Within r²SCAN+U, SrMn2CrF8 (space group Cmmm) is found to have a Weiss temperature θ$_W$ of -18 K.
Ni$_2$Ge(BO$_3$)$_2$ (space group #148) was studied in r²SCAN+U+rVV10, where its Weiss temperature θ$_W$ equals -35 K.
VNiRhPd intermetallic (space group #119) was studied in r2SCAN, where its Weiss temperature θ$_W$ equals 151 K.
sodium nickel fluoride (Na$_4$NiF$_6$) (space group #167) was studied in r²SCAN+U, where its Weiss temperature θ$_W$ equals -0.77 K.